| Formula | Space group | System | Functional | Remark | Heat of solution at saturation [eV] | Change of volume [Å³ per solute atom] |
|---|---|---|---|---|---|---|
| MgPd5P | P4/mmm | dilute Si solute | r2SCAN | it replaces P | -0.02 | 1.5 |
| V$_{12}$Al$_3$C$_8$ | P6$_3$/mcm, No. 193 | isolated Cu solute atom | r2SCAN | it replaces Al | 0.28 | -0.8 |
| MnFeGe | P$\bar{3}$m1, No. 164 | isolated P solute atom | r2SCAN | it replaces Ge | 0.71 | -3.6 |
| V$_8$C$_7$ | P4$_3$32, No. 212 | dilute Sr$_{\mathrm{V}}$ center | r2SCAN | - | 6.02 | 12.7 |
| Nb3B4 | Immm | dilute O solute on B's site | r2SCAN | - | 2.56 | 2.7 |
| ZrFe4P2 | P42/mnm | dilute Si solute | r2SCAN | it replaces P | 0.48 | 2.2 |
| B20 MnGe | - | isolated Sc solute atom | r2SCAN | it replaces Mn | 0.94 | 15.0 |
| ZrIn3 | I4/mmm | dilute Si solute | r2SCAN | it replaces In | 0.76 | -8.6 |